Computed values

| Formula | Space group | Case | Functional | Result | experiment |
|---|---|---|---|---|---|
| magnesium thallium hafnium telluride (MgTl2HfTe4) | P4/nbm, no. 125 | - | vdW-DF2 | E − E(I-42m ordering) 5.205 meV per atom | - |
| Mn3FeAl11 | P1 | - | r2SCAN | net magnetic moment μ 0.22 μ_B/atom | - |
| BaLaSb | I4/mmm | - | r²SCAN+rVV10 | net magnetic moment μ 0.26 μ_B/atom | - |
| Ba1 S2 Se1 | P-42_1m, no. 113 | - | r²SCAN + SOC | S_a (undoped, 900 K) -398 μV/K; intrinsic S_cc(900 K) -345 μV/K | - |
| lead lanthanum titanium oxide (Pb4La4Ti7O24) | Cmce, no. 64 | - | r²SCANh, of the electrons alone, at long wavelengths | birefringence 0.068; refractive index n 2.299 | - |
| C4 Hf1 Mo1 Si2 | P3m1, no. 156 | under biaxial strain of -1% in the (0001) plane | r2SCAN | V/N 12.2 Å³ per atom | - |
| BaInSn3 | Cmcm | - | r2SCAN | Re ε_r at 633 nm wavelength 0.95; absorptive part ε_2 of the complex permittivity for 633 nm light 24 | - |
| zinc titanium nitride (ZnTi3N2) | P6_3/mmc, no. 194 | - | r²SCAN with the coupling to phonons | r2SCAN electronic specific heat coefficient γ, including any spin-orbit correction 6.96 mJ/(mol K²) | - |
| Te0.75Se0.25O3 | R-3c | random alloy | r2SCAN | mean nearest-neighbor Te–O bond distance 1.92 Å; mean nearest-neighbor Se–O bond distance 1.82 Å | - |
| rhenium nitride (Re3N) | P-6m2, no. 187 | - | r2SCAN | intrinsic resistivity at 300 K 14.0 μΩ cm | - |
| YMnRh2 | Fm-3m | - | r2SCAN | 4d orbital population per Y atom (occupied states) 2.2; normalized first moment of the occupied Y 4d projected density of states about E_F -2.74 eV; 3d orbital population per Mn atom (occupied states) 5.4; normalized first moment of the occupied Mn 3d projected density of states about E_F -2.87 eV; 4d orbital population per Rh atom (occupied states) 8.5; normalized first moment of the occupied Rh 4d projected density of states about E_F -2.22 eV | - |
| hexagonal Pd2Ge | P-62m | - | r²SCAN, quasi-harmonic to first order | r2SCAN-calculated average linear thermal expansivity at T = 300 K 14.18 ppm/°C; mean linear CTE (300–1000 K, r2SCAN) 14.6 ppm/°C; average Grüneisen parameter at 300 K (r2SCAN) 2.60; r2SCAN thermal pressure coefficient at 300 K 6.87 MPa/K | - |
| intermetallic YRuCu | Imma, no. 74 | under biaxial strain of +1% in the (001) plane | r2SCAN | density of states within about 0.2 eV of the Fermi energy 0.614 states/eV per atom; elastic strain energy 1.982 meV per atom; mean in-plane stress (negative in compression) 1.791 GPa | - |
| intermetallic SrCaGa2Al2 | P-3m1, no. 164 | - | r2SCAN | reflectance dip wavelength 490 nm; R_min at the reflectivity dip 35 % | - |
| zirconium nitride (Zr3N4) | R-3m, no. 166 | - | r²SCAN + SOC | r²SCAN energy gap with spin-orbit interaction 1.38 eV | Zr3N4 (cubic (c-Zr3N4), I-43d): band gap 1.6 eV |
| S3 Sb2 | R-3m, no. 166 | - | HSE06 + SOC | intrinsic a-axis conductivity per unit relaxation time (σ_a/τ) at T = 600 K 0.0066 ×10¹⁸ per Ω m s; intrinsic a-axis conductivity per unit relaxation time (σ_a/τ) at T = 900 K 0.14 ×10¹⁸ per Ω m s; undoped conductivity σ along lattice vector c divided by scattering time τ at 600 K 0.0021 ×10¹⁸ per Ω m s; undoped conductivity σ along lattice vector c divided by scattering time τ at 900 K 0.040 ×10¹⁸ per Ω m s | - |